At the PBEsol level, Sn4PN7 in R3 shows a unit cell volume (hexagonal axes, Z = 3) of 439.7 Å³ and a volume per atom of 12.21 Å³.

According to MACE-MPA-0 (machine-learned potential), delafossite CoO2Pt has a unit cell volume (hexagonal axes, Z = 3) of 130.4 Å³.

At the r2SCAN level, ErFe2Ge2 in I4/mmm shows a unit cell volume (10 atoms) of 164.0 Å³ and a volume per atom of 16.40 Å³.

At the r2SCAN level, Cs2H4Pt in I4/mmm shows a unit cell volume (14 atoms) of 339.7 Å³.

According to PBE, CoMgO2 in Pmmm has a unit cell volume (Z = 1) of 37.95 Å³.

According to PBE, Al2LaO6Y in P-3m1 has a unit cell volume (10 atoms) of 128.6 Å³.

At the PET-MAD-S 1.6 (machine-learned potential) level, B3PAsSb in P3m1 shows a unit cell volume (Z = 1) of 86.39 Å³.

According to r2SCAN, AgLuMg2 in F-43m has a unit cell volume of 340.5 Å³, a number of formula units Z of 4 and a volume per atom of 21.28 Å³.

According to r2SCAN, AgO2Pd in Pmmm has a unit cell volume of 54.52 Å³ and a number of atoms in the cell of 4.

At the r2SCAN level, SSc2Se2 in Immm shows a unit cell volume of 232.7 Å³ and a number of formula units Z of 2.

At the PET-OMat-S (machine-learned potential) level, CaF2-type CoSi2 shows a unit cell volume of 153.7 Å³, a number of atoms in the cell of 12 and a volume per atom of 12.81 Å³.

According to r2SCAN+rVV10, B12Ba2Y9 in P321 has a unit cell volume of 423.7 Å³ and a number of atoms in the cell of 23.

At the PBE level, Ba2NbO6Sc in P4/mmm shows a unit cell volume of 143.1 Å³ and a number of formula units Z of 1.

At the r2SCAN level, HgInNa in P-6m2 shows a unit cell volume of 74.73 Å³ and a number of formula units Z of 1.

According to r2SCAN, BPO4 in F-43m has a unit cell volume (24 atoms) of 318.2 Å³.

At the LDA level, Ca2Pd3Sn2 in R3m shows a unit cell volume (hexagonal axes, 21 atoms) of 422.0 Å³.